DFT results

According to DFT (r2SCAN), Pt2In3 with Ni on 2 of 8 Pt sites has a volume change on forming from the elements of -8.69 %, a heat of formation of -0.4970 eV/atom and an energy above competing phases of 0.0503 eV/atom. According to PBEsol+DMFT, CoSc₂O (space group R3̄m, No. 166) (uniaxial strain ε = -3% along [0001]) has an electronic heat capacity coefficient γ of 7.908 mJ/(mol K²). At the DFT (r2SCAN) level, HfCo₂RuB (space group P4/mmm, No. 123) shows an energy above hull of 117 meV/atom, a cohesive energy of 6.06 eV/atom, a states at Fermi level of 0.37 per eV per atom, an unenhanced Sommerfeld coefficient of 4.40 mJ/(mol K²), a density of 11.09 g/cm³ and a formation energy with spin-orbit coupling of -0.399 eV/atom. According to r²SCAN+rVV10, Pb₂BiAuTe₂S₃ (space group Pmmn, No. 59) has an isochoric heat capacity (50 K) of 112.5 J/(mol K), an isochoric heat capacity (100 K) of 171.9 J/(mol K), an isochoric heat capacity (200 K) of 207.9 J/(mol K), an isochoric heat capacity (298 K) of 216.9 J/(mol K), an isochoric heat capacity (600 K) of 222.3 J/(mol K) and an isochoric heat capacity (1000 K) of 224.1 J/(mol K). According to DFT (r2SCAN), Y₆AuZn₅ (space group Cmmm, No. 65) has an energy above hull of 6 meV/atom, a cohesive energy of 3.44 eV/atom, a states at Fermi level of 0.76 per eV per atom, an unenhanced Sommerfeld coefficient of 21.4 mJ/(mol K²), a density of 6.45 g/cm³ and a formation energy with spin-orbit coupling of -0.484 eV/atom. According to PBEsol+DMFT, Zr₈CoPd₃ (space group P4/mmm, No. 123) (keeping the Ti₈CoPd₃ lattice) has an electronic heat capacity coefficient γ of 25.97 mJ/(mol K²). At the DFT (r2SCAN) level, Fe₃AlGe (space group R3̄m, No. 166) shows an energy above hull of 86 meV/atom, a cohesive energy of 4.36 eV/atom, a states at Fermi level of 0.30 per eV per atom, an unenhanced Sommerfeld coefficient of 3.50 mJ/(mol K²) and a density of 6.48 g/cm³. At the PBEsol+DMFT level, a (1 1 0)-oriented Pt₄NiAg surface (space group P4/mmm, No. 123) (d_slab = 3.9 Å) shows an electronic heat capacity coefficient γ of 35.904 mJ/(mol K²). According to DFT (r2SCAN), Pd₆SnBi₂ (space group I4mm, No. 107) has an energy above hull of 23 meV/atom, a cohesive energy of 3.96 eV/atom, a states at Fermi level of 0.37 per eV per atom, an unenhanced Sommerfeld coefficient of 7.92 mJ/(mol K²), a density of 11.23 g/cm³ and a formation energy with spin-orbit coupling of -0.326 eV/atom. At the DFT (r2SCAN) level, Ru₂FeGa (space group Fm3̄m, No. 225) shows an energy above hull of 0.0 meV/atom, a cohesive energy of 5.25 eV/atom, a states at Fermi level of 0.65 per eV per atom, an unenhanced Sommerfeld coefficient of 6.08 mJ/(mol K²) and a density of 10.32 g/cm³. According to r²SCAN+rVV10, Cs₂Pb₂O₃ (space group I2₁3, No. 199) has an isochoric heat capacity (50 K) of 74.2 J/(mol K), an isochoric heat capacity (100 K) of 117.6 J/(mol K), an isochoric heat capacity (200 K) of 147.7 J/(mol K), an isochoric heat capacity (298 K) of 159.6 J/(mol K), an isochoric heat capacity (600 K) of 170.1 J/(mol K) and an isochoric heat capacity (1000 K) of 172.9 J/(mol K). According to PBEsol+DMFT, YRh₃Si₂ (space group P6/mmm, No. 191) has an electronic heat capacity coefficient γ of 3.186 mJ/(mol K²).